{"compound": "Mn(NO3)2", "space_group": "Pa-3", "method": "r2SCAN+U", "incompressibility [GPa]": 34}
{"compound": "CaNiSnO(PO4)2", "space_group": "Pnma", "method": "r2SCAN+U", "B/G": 1.85, "longitudinal sound velocity [km/s]": 5.79, "transverse sound velocity [km/s]": 3.24, "mean sound velocity vm [km/s]": 3.61, "Debye temperature θD [K]": 462, "minimum lattice thermal conductivity [W/(m K)]": 1.3}
{"compound": "NH4NaSO4·2H2O", "space_group": "P212121", "system": "(001) surface, ending in H over H and 2 O, from the bulk band edges", "method": "DFT-HSE06", "conduction band minimum below the vacuum level [eV]": 0.9}
{"compound": "cubic Ti2C(100) surface", "method": "DFT-r2SCAN", "r2SCAN energy change on adsorption of H2O without dissociation [eV]": -0.74}